Computed values

Compound & Symmetry & System & Functional & Remark & Result \\
\hline
ZnIn2Te2S2 & P1 & holes & HSE06+SOC & - & maximum PF/τ at 300 K 5.6 ×10¹⁰ W/(m K² s); maximum PF/τ at 600 K 15 ×10¹⁰ W/(m K² s); maximum PF/τ at 900 K 26 ×10¹⁰ W/(m K² s) \\
K2NaGaP2 (potassium sodium gallium phosphide) & Ibam & conduction electrons & r²SCAN+SOC & - & (S²σ/τ)_max at T = 300 K subject to abs(S) ≥ 100 μV/K 20 ×10¹⁰ W/(m K² s) \\
K2TiS3 & C2/c & electrons & HSE06+SOC & - & maximum PF/τ at 300 K 17 ×10¹⁰ W/(m K² s); maximum PF/τ at 600 K 27 ×10¹⁰ W/(m K² s); maximum PF/τ at 900 K 31 ×10¹⁰ W/(m K² s) \\
B1 Na2 O3 Rb1 & Pmmn & conduction electrons & r²SCAN+SOC & - & maximum PF/τ at 300 K 2.9 ×10¹⁰ W/(m K² s); maximum PF/τ at 600 K 8.0 ×10¹⁰ W/(m K² s); maximum PF/τ at 900 K 15 ×10¹⁰ W/(m K² s) \\
RbPO2F2 & Pnma & holes & HSE06+SOC & The holes are so heavy that they may hop rather than move in bands, which the calculation assumes & maximum PF/τ at 300 K 5.5 ×10¹⁰ W/(m K² s); maximum PF/τ at 600 K 4.2 ×10¹⁰ W/(m K² s); maximum PF/τ at 900 K 3.3 ×10¹⁰ W/(m K² s) \\
stannite Cu2CdSnS4 & I-42m & holes & HSE06+SOC & - & maximum PF/τ at 300 K 15 ×10¹⁰ W/(m K² s); maximum PF/τ at 600 K 41 ×10¹⁰ W/(m K² s); maximum PF/τ at 900 K 71 ×10¹⁰ W/(m K² s) \\
AuGaSe2 (gold gallium selenide) & P4_2/m & hole-type charge carriers & r²SCAN+SOC & - & maximum PF/τ at 300 K 7.4 ×10¹⁰ W/(m K² s); maximum PF/τ at 600 K 17 ×10¹⁰ W/(m K² s); maximum PF/τ at 900 K 23 ×10¹⁰ W/(m K² s) \\
Mg2SnF6 & P-31m & electrons & r²SCAN+SOC & - & maximum PF/τ at 300 K 15 ×10¹⁰ W/(m K² s); maximum PF/τ at 600 K 35 ×10¹⁰ W/(m K² s); maximum PF/τ at 900 K 48 ×10¹⁰ W/(m K² s) \\